Fe₂Pt₃Pd₇ [C2/m, #12] was studied in r2SCAN, where its average nearest-neighbor distance at the 12-coordinate Pd site equals 2.749 angstrom.